When BaSn in I4₁/amd, #141 is calculated with DFT (r2SCAN), the ⟨ε2^inter⟩ (800–2500 nm) is 9.6.
When V5C2 in C2/c is calculated with DFT (r2SCAN), the ⟨ε2^inter⟩ (800–2500 nm) is 53.
When Ta₂Ru₃In in P4/mmm, #123 is calculated with DFT (r2SCAN), the ⟨ε2^inter⟩ (800–2500 nm) is 20.
When Ba₂Pd₃Cu in R-3m, #166 is calculated with DFT (r2SCAN), the ⟨ε2^inter⟩ (800–2500 nm) is 19.
When Sc2IrSi2 in P4/mbm is calculated with DFT (r2SCAN), the ⟨ε2^inter⟩ (800–2500 nm) is 18.
We ran r2SCAN+rVV10 on Ti₃IrS₈ in R-3m, #166 and found that its ⟨ε2^inter⟩ (800–2500 nm) is 7.5.
When Ca₂Pd₂P in C2/c, #15 is calculated with DFT (r2SCAN), the ⟨ε2^inter⟩ (800–2500 nm) is 22.
We ran r2SCAN+rVV10 on Sc2BiSb in P63/mmc and found that its ⟨ε2^inter⟩ (800–2500 nm) is 13.
When CoPd₄Pt₅ in P4/mmm, #123 is calculated with DFT (r2SCAN), the ⟨ε2^inter⟩ (800–2500 nm) is 58.
We ran DFT (r2SCAN) on CaLa₂Mg₃ in P4/mmm, #123 and found that its ⟨ε2^inter⟩ (800–2500 nm) is 38.
We ran DFT (r2SCAN) on ScRhGe in P-62m, #189 and found that its ⟨ε2^inter⟩ (800–2500 nm) is 24.
We ran DFT (r2SCAN) on La3Rh2In4 in P-6 and found that its ⟨ε2^inter⟩ (800–2500 nm) is 31.
We ran DFT (r2SCAN) on Pd6Cu2Si in P42/mnm and found that its ⟨ε2^inter⟩ (800–2500 nm) is 49.
We ran DFT (r2SCAN) on Ta2RhGa3 in P63/mmc and found that its ⟨ε2^inter⟩ (800–2500 nm) is 34.
When Nb2Ge in Pnma is calculated with DFT (r2SCAN), the ⟨ε2^inter⟩ (800–2500 nm) is 41.
We ran DFT (r2SCAN) on Sc2Ta in C2/m and found that its ⟨ε2^inter⟩ (800–2500 nm) is 35.
We ran DFT (r2SCAN) on Ca3MgZn8 in R3m and found that its ⟨ε2^inter⟩ (800–2500 nm) is 49.
When ScHf2ZrAs4 in P2/m is calculated with DFT (r2SCAN), the ⟨ε2^inter⟩ (800–2500 nm) is 11.
When CaPd₃ in I4/mmm, #139 is calculated with DFT (r2SCAN), the ⟨ε2^inter⟩ (800–2500 nm) is 25.
We ran DFT (r2SCAN) on Pd₅Au₂Ga in I4/mmm, #139 and found that its ⟨ε2^inter⟩ (800–2500 nm) is 59.
When SrCo2Al9 in P6/mmm is calculated with DFT (r2SCAN), the ⟨ε2^inter⟩ (800–2500 nm) is 16.
We ran DFT (r2SCAN) on Ni₂GaAl₂ in P-3m1, #164 and found that its ⟨ε2^inter⟩ (800–2500 nm) is 15.
When Li₄Nd₃Ge₄ in Immm, #71 is calculated with DFT (r2SCAN), the ⟨ε2^inter⟩ (800–2500 nm) is 16.
We ran DFT (r2SCAN) on La₂Rh₄ZnP₃ in P-4m2, #115 and found that its ⟨ε2^inter⟩ (800–2500 nm) is 28.
We ran DFT (r2SCAN) on MgNiSi₂ in P2₁/m, #11 and found that its ⟨ε2^inter⟩ (800–2500 nm) is 15.
When RhPd₃Sn₄ in Pm, #6 is calculated with DFT (r2SCAN), the ⟨ε2^inter⟩ (800–2500 nm) is 28.